Simulation summary

cubic Mn3Pt(311) (Pm-3m), film 4.3 angstroms in thickness
functional: HSE06
remark: doubtful: it includes the strain energy of another functional's geometry
surface energy: 0.74 J/m2

tetragonal Ba2SrBN3(100) (P4/mmm), top layer a half layer of Ba2N, then SrBN2
functional: r2SCAN
remark: The ionisation energy lies outside the usual range, so it may be wrong
surface energy: 0.52 J/m2

ScNiB4 (Pbam), (100) surface, ending in B over ScNiB2
functional: r2SCAN
surface energy: 3.06 J/m2

half-Heusler ScNiBi(331), spin-unpolarized
functional: r2SCAN
remark: may be polar
surface energy: 1.44 J/m2

rhombohedral Mo3S3Br(10-11) (R-3)
functional: r2SCAN
surface energy: 0.34 J/m2

monoclinic SrPt4P6(101) (C2/c)
functional: r2SCAN
remark: may be polar
surface energy: 1.49 J/m2

monoclinic Ba2ZnAsN(10-1) (P21/m), top layer As, then Ba
functional: r2SCAN+rVV10
surface energy: 0.71 J/m2

scheelite-type lutetium orthovanadate(213) (I41/a)
functional: r2SCAN
surface energy: 1.10 J/m2

CoGa (P-31m), (10-10) surface
functional: r2SCAN
surface energy: 1.49 J/m2

Cu7NiO4 (R-3m), (11-20) surface
functional: r2SCAN
surface energy: 0.92 J/m2

L12 Ni3Ge(211) (Pm-3m)
functional: r2SCAN
surface energy: 2.12 J/m2

monoclinic TlFeSe2(100) (C2/m), film 5.1 angstroms in thickness
functional: r2SCAN
remark: doubtful: it includes the strain energy of another functional's geometry
surface energy: 0.01 J/m2

tetragonal NaAlPo2(101) (I4/mcm), film 10.7 angstroms in thickness
functional: PBEsol
surface energy: 0.40 J/m2

orthorhombic MgZnO2(010) (Pna21), top layer MgZnO2, then MgZnO2, pattern: 1 of 2 that end so
functional: r2SCAN
surface energy: 1.35 J/m2

double perovskite Ba2NiOsO6(111), top layer a half layer of Ni, then BaO3
functional: r2SCAN
surface energy: 0.93 J/m2

monoclinic VCo3Pd2(010) (C2/m)
functional: r2SCAN
surface energy: 1.81 J/m2